Simulation summary

formula & symmetry & functional & remark & mixing energy relative to PtS and PtSe in the P42/m structure [meV atom⁻¹] \\
\hline
Pt2SeS & P42 & WC & doubtful: it includes the strain energy of another functional's geometry & 43.14 \\